formula & space group & method & DOS(EF) [per eV per atom] \\
\hline
tetragonal PuSn₂Sb & P4/mmm & r2SCAN+rVV10 & 0.68 \\
MgIr4Zn2Ge & P4/mmm & r²SCAN & 0.22 \\
orthorhombic EuAg₅In & Pnma & r²SCAN & 0.43 \\
monoclinic PtF₅ & P2₁/c & r2SCAN+rVV10 & 0.45 \\
CuMgIn2Te4 & I-42m & r2SCAN+rVV10 & 0.37 \\
orthorhombic La₄SbS₃ & Pmmm & r2SCAN+rVV10 & 0.52 \\
NdOs4B4 & P42/n & r²SCAN & 0.71 \\
Y2Ir3Ge5 & Ibam & r²SCAN & 0.34 \\
TiNbGa6 & P4/mmm & r²SCAN & 0.20 \\
tetragonal La₂Ru₃RhSi₄ & P-4m2 & r²SCAN & 0.43 \\
tetragonal Ca₂IrCdN & P4/mmm & r²SCAN & 0.25 \\
monoclinic Co₄Al₁₃ & C2/m & r²SCAN & 0.22 \\